{"formula": "Ni3Ga4", "sg": "C2/m", "xc": "PBE", "cell volume [Å³]": 207.1, "number of atoms in the cell": 14, "volume per atom [Å³]": 14.79}
{"formula": "Ti3RhPt2", "sg": "P4/mmm", "xc": "PET-OMat-S (machine-learned potential)", "cell volume [Å³]": 92.21, "number of formula units Z": 1}